First-principles data

Within r²SCAN+rVV10, cubic ThN (111) on trigonal La2O2S (0001) is found to have a minimum distance across the interface d_min of 2.41 angstrom and an interface dipole (ID) of 2.64 eV. tetragonal Mo2N (001) on cubic SrS (100) was studied in r²SCAN+rVV10, where its minimum distance across the interface d_min equals 2.72 angstrom and its interface dipole (ID) equals 1.35 eV. Fm-3m Ag(100) on P213 OsSi(100) was studied in r²SCAN+rVV10, where its minimum distance across the interface d_min equals 2.47 angstrom and its interface dipole (ID) equals -0.67 eV. Fm-3m HoAs(100) on Fm-3m CaS(100), fit 2 was studied in r²SCAN+rVV10, where its minimum distance across the interface d_min equals 2.97 angstrom and its interface dipole (ID) equals 0.489 eV. hexagonal Ti2AlC (0001) on stannite-type Ag2ZnSnS4 (103) was studied in r²SCAN+rVV10, where its minimum distance across the interface d_min equals 2.34 angstrom and its interface dipole (ID) equals -0.94 eV. Within r²SCAN+rVV10, tetragonal ZnSiAs2 (100) on cubic ZnS (100), lattice match 2 is found to have a closest atomic contact across the interface of 2.31 angstrom. Within r²SCAN+rVV10, cubic ScAl3 (100) on tetragonal GeO2 (100) is found to have a minimum distance across the interface d_min of 1.77 angstrom and an interface dipole (ID) of -1.79 eV. cubic Ir (110) on pyrochlore-type La2Zr2O7 (110) was studied in r²SCAN+rVV10, where its minimum distance across the interface d_min equals 2.01 angstrom and its interface dipole (ID) equals 1.62 eV. Within r²SCAN+rVV10, cubic SrHg (110) on orthorhombic CrSBr (001) is found to have a minimum distance across the interface d_min of 3.02 angstrom and an interface dipole (ID) of -2.50 eV. orthorhombic CaAg (001) on ε-GaSe (0001) was studied in r²SCAN+rVV10, where its minimum distance across the interface d_min equals 2.83 angstrom and its interface dipole (ID) equals -0.64 eV. cubic LuPd (100) on TiO2 (112) (I41/amd) was studied in r²SCAN+rVV10, where its minimum distance across the interface d_min equals 2.11 angstrom and its interface dipole (ID) equals -1.75 eV. Within r²SCAN+rVV10, face-centered cubic Al (110) on tetragonal SrMoO4 (112), lattice match 4 is found to have a minimum distance across the interface d_min of 1.78 angstrom and an interface dipole (ID) of 0.520 eV. face-centered cubic Pt (100) on cubic RuSe2 (100) was studied in r²SCAN+rVV10, where its minimum distance across the interface d_min equals 2.31 angstrom and its interface dipole (ID) equals 1.08 eV. Within r²SCAN+rVV10, TaN (11-20) (P-62m) on body-centered cubic Nb (110) is found to have a minimum distance across the interface d_min of 2.06 angstrom. trigonal SiO2 (01-11) on cubic RbAu (110) was studied in r²SCAN+rVV10, where its minimum distance across the interface d_min equals 2.32 angstrom. Fd-3m Si(111) on R-3m RbTmO2(10-14) was studied in r²SCAN+rVV10, where its minimum distance across the interface d_min equals 1.68 angstrom. P41212 SiO2(100) on I4/mcm RbN3(112) was studied in r²SCAN+rVV10, where its minimum distance across the interface d_min equals 1.76 angstrom. P63/mcm Zr5Si3(10-10) on Fm-3m NaBr(100) was studied in r²SCAN+rVV10, where its minimum distance across the interface d_min equals 2.90 angstrom and its interface dipole (ID) equals 1.93 eV. Within r²SCAN+rVV10, trigonal Ti3O (10-11) on tetragonal RbAlF4 (001) is found to have a minimum distance across the interface d_min of 1.88 angstrom and an interface dipole (ID) of 4.11 eV. Fm-3m CoSi2(111) on R-3m Sb2Te2Se(0001), fit 2 was studied in r²SCAN+rVV10, where its minimum distance across the interface d_min equals 2.89 angstrom and its interface dipole (ID) equals 0.621 eV. Within r²SCAN+rVV10, tetragonal InGaP2 (001) [zincblende (100)] on tetragonal Ba4As2O (001) is found to have a minimum distance across the interface d_min of 2.59 angstrom. Within r²SCAN+rVV10, I41/amd Sn(110) on R-3c TeO3(0001) is found to have a minimum distance across the interface d_min of 2.00 angstrom and an interface dipole (ID) of -0.66 eV. Within r²SCAN+rVV10, cubic ZrN (100) on rhombohedral TlSbTe2 (10-14) is found to have a minimum distance across the interface d_min of 2.96 angstrom and an interface dipole (ID) of -1.98 eV. Within r²SCAN+rVV10, orthorhombic Ta5B6 (010) on C11b TaNi2 (001) is found to have a minimum distance across the interface d_min of 1.99 angstrom. rhombohedral Ti2O3 (11-20) on tetragonal AgYTe2 (101) was studied in r²SCAN+rVV10, where its minimum distance across the interface d_min equals 2.14 angstrom and its interface dipole (ID) equals -0.595 eV. CuAu-I-type MnPt (001) on cubic BaZrO3 (100) was studied in r²SCAN+rVV10, where its minimum distance across the interface d_min equals 2.06 angstrom and its interface dipole (ID) equals 1.80 eV. Within r²SCAN+rVV10, P63/mmc Ru(10-11) on C2/c CaAl4O7(110), fit 2 is found to have a minimum distance across the interface d_min of 2.06 angstrom and an interface dipole (ID) of 1.19 eV. Within r²SCAN+rVV10, bct In (101) on rhombohedral NaN3 (01-12) is found to have a minimum distance across the interface d_min of 2.86 angstrom and an interface dipole (ID) of 0.68 eV. Within r²SCAN+rVV10, P3221 SiO2(01-11) on R3m GeTe(11-20) is found to have a minimum distance across the interface d_min of 1.84 angstrom. Within r²SCAN+rVV10, P-43m Cu3NbSe4(110) on P-4m2 AlGaAs2(112) [zincblende (110)] is found to have a minimum distance across the interface d_min of 2.31 angstrom. B35 CoSn (10-10) on tetragonal BaSe3 (100) was studied in r²SCAN+rVV10, where its minimum distance across the interface d_min equals 2.20 angstrom and its interface dipole (ID) equals -0.795 eV. I41md NbP(001) on Pmc21 InGaN2(010) [wurtzite (10-10)] was studied in r²SCAN+rVV10, where its minimum distance across the interface d_min equals 2.08 angstrom and its interface dipole (ID) equals 0.165 eV.